When Pd6CrSc (1 1 2) (space group P4/mmm, No. 123) (Pd6CrSc-terminated, with Pd6CrSc beneath) is calculated with r2SCAN meta-GGA, the tensile surface stress averaged over directions is 1.6 N/m.

We ran HSE06 hybrid DFT on Li on Be's site in ZnBe3Se4 (space group P-43m) and found that its transition level above valence band (0/-1) is 0.19 eV and its transition level below conduction band (0/-1) is 3.37 eV.

When a neutral K vacancy (site 1 of 2) in K4RuN6O12 (space group R-3) (46-atom cell) is calculated with MVS, the net spin moment of the cell is 1.029 μB and the largest spin moment on one atom is 0.361 μB.

We ran r2SCAN meta-GGA on Ga4Ni5La2 (space group Fmmm, No. 69) and found that its field gradient Vzz (La) is -8.50 ×10²¹ V/m², its field gradient's asymmetry (La) is 0.71, its quadrupole coupling size (La) is 42.4 MHz, its highest NQR line (La) is 8.58 MHz, its field gradient Vzz (Ga) is -8.27 ×10²¹ V/m² and its field gradient's asymmetry (Ga) is 0.30.

We ran r2SCAN meta-GGA on Bi2Cs5 (0 2 1) (space group Ibam, No. 72) and found that its surface energy is 0.16 J/m².

When Ag2NiLa2 (space group C2/m, No. 12) is calculated with r2SCAN meta-GGA, the absorption of a small sphere in water (400 to 700 nm) is 21 μm²/μm³ and the absorption of a small sphere in water (700 to 1350 nm) is 5.9 μm²/μm³.

We ran r2SCAN+D3(BJ) on CCl2F3I (space group Cmce, No. 64) (uniaxial strain ε = -2.4% along [001]) and found that its volume is 20.9 Å³ per atom.

When Li2MnSnS4 (space group Pna21) is calculated with r2SCAN meta-GGA, the elastic constant (C44) is 15.6 GPa, the elastic constant (C55) is 14.2 GPa and the elastic constant (C66) is 16.9 GPa.